DFT results

olivine-type ScLiSiO$_{4}$ by DFT (r2SCAN) => average phonon frequency of the Li atoms 309 cm-1, average phonon frequency of the Sc atoms 289 cm-1, average phonon frequency of the Si atoms 586 cm-1, average phonon frequency of the O atoms 487 cm-1
Sc12Ni6Si (Im-3) by DFT (r2SCAN) => magnetic polarization J 0.022 T, spin polarisation at the Fermi level -21 %
PtPd$_{4}$W (P2/m) by DFT (r2SCAN) => B$_{0}$ 223 GPa
PtRh$_{2}$Hf (P4/mmm) by DFT (r2SCAN) => C11 384 GPa, C12 176 GPa, C13 182 GPa, C33 373 GPa, C44 167 GPa, C66 163 GPa
LaPt3Sn (I4mm) by DFT (r2SCAN) => density of states at the Fermi level with spin-orbit coupling 0.51 per eV per atom
rock-salt lanthanum monosulfide (Fm$\bar{3}$m) by hybrid DFT (HSE06) (remark: without LO-TO splitting) => ω$_{max}$(Γ) 264 cm-1
C$_{11}$H$_{9}$N$_{5}$O$_{6}$ (P$\bar{1}$) by r²SCAN+rVV10 shifted to the HSE06 gap => n(0) 1.86, electronic dielectric constant 3.46, n at 589 nm 1.95, Δn (long-wavelength limit) 0.566, birefringence Δn at 589 nm 0.675, direct absorption edge (α = 1 μm⁻¹) 2.73 eV
BeZn$_{3}$Se$_{4}$ (P$\bar{4}$3m), selenium-site vacancy ($\mathrm{V_{Se}}$) by DD-RSH-CAM => E(0/+2) - E$_{VBM}$ 1.64 eV, E$_{CBM}$ - E(0/+2) 1.96 eV, E(-2/0) - E$_{VBM}$ 3.11 eV, E$_{CBM}$ - E(-2/0) 0.49 eV
Cu4Cl2IBr (I-4) by r²SCAN+rVV10 => direction-averaged hole mass m$_{h}$ (harmonic mean) 0.790 m_e
NpPd2Ge2 (I4/mmm) by DFT (r2SCAN) => D(E) averaged from about 0.2 eV below to about 0.2 eV above E$_{F}$ 0.772 states/eV per atom, near-E$_{F}$ spin polarization 8.31 %, maximum spin magnetic moment on a single atom 3.833 μ_B
Cr2As (P-62m) by DFT (r2SCAN) => magnetic polarization J 0.21 T, spin polarisation at the Fermi level 43 %
InMg$_{2}$N, (11$\bar{2}$0)-cut slab, thickness ≈ 8 Å, indices referred to the ordered cell, Sc substituted for the outermost In by hybrid DFT (HSE06) => computed VBM–CBM gap 0.00 eV
Al$_{4}$BaS$_{7}$ (Pmn2$_{1}$) by DFT (r2SCAN) => C11 58.9 GPa, C12 22.0 GPa, C13 17.3 GPa, C22 72.8 GPa, C23 15.1 GPa, C33 77.7 GPa
La4GaSnO (Cmcm) by DFT (r2SCAN) => computed band-gap energy (incl. SOC) 0.00 eV
CdHgZn4Se6 (P3m1) by DFT-PBEsol => computed minimum direct band gap 0.179 eV
PuFeRbSe$_{3}$ (P2$_{1}$/m) by r²SCAN+rVV10 => Rb 4p electron count per atom (filled states) 6.0, Rb 4p-band center vs. VBM (occupied states) -11.34 eV, Fe 3d electron count per atom (filled states) 6.4, Fe 3d-band center vs. VBM (occupied states) -3.38 eV, Pu 6d electron count per atom (filled states) 2.1, Pu 5f electron count per atom (filled states) 5.3